Compound  Symmetry  System  Functional  Remark  Result
AgAlMg  Pnma, no. 62  -  r²SCAN  metallic, and in good metals electrons carry most of the heat  bulk over shear modulus 2.73; longitudinal sound speed 4.64 km/s; transverse sound speed 2.30 km/s; mean sound speed 2.59 km/s; Debye temperature 292 K; minimum lattice thermal conductivity 0.74 W/(m K)
RbI3  Pnma  at 300 K  r2SCAN+rVV10  -  median free path (heat carriers) 5.3 nm; median speed (heat carriers) 0.97 km/s; median lifetime (heat carriers) 4.8 ps
Zn2PN3  Cmc21  electrons  r2SCAN+SOC  -  Seebeck coefficient at 300 K (doping 1e+18 per cm³) -352 μV/K; Seebeck coefficient at 300 K (doping 1e+19 per cm³) -167 μV/K; Seebeck coefficient at 300 K (doping 1e+20 per cm³) -48 μV/K
B2O6Sr2V  R-3m, no. 166  -  r2SCAN+U shifted to the HSE06 gap  -  refractive index at long wavelengths 1.80; electronic permittivity 3.22; refractive index at 589 nm 1.82; birefringence at long wavelengths 0.080; birefringence at 589 nm 0.084; Abbe number 46
IrPt2Ru3Sn3Ti3  Imm2, no. 44  -  HSEsol  -  volume 15.3 Å³ per atom
NaVOF4·H2O  Pna21, no. 33  -  r²SCAN  -  quadrupole coupling size (V) 2.27 MHz; highest NQR line (V) 0.483 MHz
La2Nb3Si4  Pnma, no. 62  -  r²SCAN  -  density 6.24 g/cm³; energy above competing phases 48 meV/atom; cohesive energy 5.81 eV/atom; states at Fermi level 0.39 per eV per atom
Fe5Pt  Cmmm, no. 65  -  r²SCAN  -  reflectance (450 nm) 52 %; reflectance (550 nm) 58 %; reflectance (633 nm) 57 %; reflectance (650 nm) 57 %
MoSTe  R3m, no. 160  -  r2SCAN+rVV10 and r2SCAN  -  largest longitudinal e 0.63 C/m²; largest longitudinal d 11.4 pC/N; largest shear d 12.0 pC/N; size of hydrostatic d 10.5 pC/N; largest longitudinal g 149 mV m/N; largest thickness coupling k2 8.1 %
LaTiOSe2  C2/m  -  r²SCAN  -  quadrupole coupling size (O) 0.310 MHz; highest NQR line (O) 0.086 MHz
CaCeCl6Li  P-31c, no. 163  -  r2SCAN+U shifted to the HSE06 gap  -  refractive index at long wavelengths 1.64; electronic permittivity 2.70; refractive index at 589 nm 1.66; birefringence at long wavelengths 0.019; birefringence at 589 nm 0.020; Abbe number 59
Ba2SnTe3  C2/c, no. 15  -  r2SCAN+rVV10  -  shear modulus 15.4 GPa; Young's modulus 39.7 GPa; Poisson ratio 0.29; density 5.35 g/cm³; hydrostatic bulk modulus 31.4 GPa; universal anisotropy index 4.0
CuLa2Zn7  P-4m2, no. 115  -  r²SCAN  -  calculated band gap 0.00 eV
CuDy3Se7Sn  P63, no. 173  T = 300 K  r²SCAN  -  lattice thermal conductivity 0.63 W/(m K); isotopically pure lattice thermal conductivity 0.63 W/(m K); lattice thermal conductivity in 100 nm grains 0.55 W/(m K); lattice thermal diffusivity 0.38 mm²/s; isochoric heat capacity 1.64 MJ/(m³ K); heat capacity weighted anharmonic linewidth percent of frequency 2.5
AgCuF6Ir  P42nm, no. 102  -  r²SCAN  -  states at the Fermi level per eV per atom of its element (Ag 4d) 0.43; states at the Fermi level per eV per atom of its element (Cu 3d) 1.20; states at the Fermi level per eV per atom of its element (Ir 5d) 1.20; states at the Fermi level per eV per atom of its element (F 2p) 0.12
baddeleyite (zirconium(IV) oxide)  -  substitutional fluorine on the oxygen site adjacent to substitutional calcium on the zirconium site (FO–CaZr)  r²SCAN  the host may rearrange around Ca_Zr–F_O(+1)  transition level above valence band (+1/-1) 0.35 eV